Simulation summary

With r2SCAN, we obtain for Pt15AgSi8 (I-4m2) a net moment per formula unit of 0.00 μB. With r2SCAN, we obtain for tetragonal Mo₃Ba₂N₇ (P4̄2₁m) (remark: the magnetic order is undecided) a total spin moment of 0.99 μB per formula unit. With r2SCAN+rVV10, we obtain for hexagonal AgTi₄C₂I (P6̄m2) a net magnetic moment of 1.32 μB per formula unit. Calculations on cubic MoNiSr₂Se₆ (Fm3̄m) with LDA (remark: another spin order may be lower) yield a total magnetic moment per formula unit of 0.80 μB. With r2SCAN, we obtain for tetragonal Al₂SrC₂ (I4/mmm) a total spin moment per formula unit of 0.00 μB. With r2SCANh, we obtain for KPbBiF6 (P-6) a total spin moment per formula unit of 0.00 μB. With r2SCAN, we obtain for MgV2B5 (R-3m) a magnetic moment of 0.00 μB/formula unit. With r2SCAN, we obtain for NbBO4 (I41/amd) a net moment per formula unit of 0.00 μB. Calculations on orthorhombic HgAg (Pmma) with PBEsol yield a net moment per formula unit of 0.00 μB. With PBE, we obtain for tetragonal PbAlMn (P4/nmm) (remark: another spin order may be lower) a total magnetic moment of 2.37 μB per formula unit. Calculations on tetragonal CuPdZr₄Ge₄P₂S₂ (I4/mmm) with r2SCAN yield a total spin moment per formula unit of 0.00 μB. Calculations on rhombohedral Y₂AsBr₂ (R3̄m) with r2SCAN yield a net magnetic moment of 0.00 μB/formula unit. Calculations on CaMnCl5 (C2/c) with HISS (remark: another spin order may be lower) yield a total magnetic moment per formula unit of 4.00 μB. With r2SCAN, we obtain for orthorhombic NiPuC₂ (Amm2) a magnetic moment of 0.00 μB/formula unit. With r2SCAN, we obtain for orthorhombic strontium orthoplumbate (Sr₂PbO₄) (Pbam) a net magnetic moment of 0.00 μB/formula unit. With r2SCAN, we obtain for tetragonal RuCaB (P4/nmm) a magnetic moment of 0.00 μB per formula unit.